crystal	symmetry	method	remark	magnetic moment [μB/formula unit]
hexagonal Al1 Mg1 Th1	P6̄2m, no. 189	r2SCAN meta-GGA	the magnetic order is undecided	0.14